Calculated properties

Task: estimate the r²SCAN+U+rVV10 result for CdMn3Cl8 (R-3m).
Answer: magnetic moment 0.00 μB per formula unit

Q: What does r²SCAN+rVV10 give for orthorhombic K2Zn2GaBi3 intermetallic (Cmcm, orthorhombic)?
A: The magnetic moment is 0.00 μB per formula unit.

Task: estimate the r²SCAN result for Ni3Cu (Pm-3m).
Answer: magnetic moment 1.71 μB per formula unit

Q: What does r²SCAN give for cubic barium bismuth copper oxide (BaBi4Cu3O12) (Im-3, cubic)?
A: The magnetic moment is 0.00 μB per formula unit.

Task: estimate the r²SCAN result for tetragonal Mn2FeAl3 intermetallic (P4/mmm, tetragonal).
Answer: magnetic moment 6.02 μB per formula unit

Q: What does r²SCAN give for MgAl2S4 (I-4)?
A: The magnetic moment is 0.00 μB per formula unit.

Q: What does r²SCAN+U give for RbLiPuCl6 (P-31c)?
A: The magnetic moment is 4.00 μB per formula unit.

Task: estimate the r²SCAN result for monoclinic Ni6Pt2Fe6CoV (Cm, monoclinic) (remark: doubtful; another spin order may be lower).
Answer: magnetic moment 21.25 μB per formula unit

Task: estimate the r²SCAN result for tetragonal iron nickel telluride (Fe2Ni13Te) (P4/mmm, tetragonal).
Answer: magnetic moment 14.50 μB per formula unit

Task: estimate the r²SCAN+rVV10 result for NiGeSb (P21/c).
Answer: magnetic moment 0.00 μB per formula unit

Task: estimate the r²SCAN result for SrTmPb (I4/mmm) (remark: 4f moments left out).
Answer: magnetic moment 0.00 μB per formula unit

Q: What does HSE give for ZrGe2O6 (P-31m)?
A: The magnetic moment is 0.00 μB per formula unit.

Q: What does r²SCAN give for tetragonal lanthanum manganese palladium germanide (LaMnPdGe2) (I-4m2, tetragonal)?
A: The magnetic moment is 4.15 μB per formula unit.

Task: estimate the r²SCAN+rVV10 result for tetragonal BeGeSb2 (I-42d, tetragonal).
Answer: magnetic moment 0.00 μB per formula unit

Q: What does HSE give for MgZnSiO4 (P4122)?
A: The magnetic moment is 0.00 μB per formula unit.

Q: What does r²SCAN give for AgBiF4 (I41/amd)?
A: The magnetic moment is 0.00 μB per formula unit.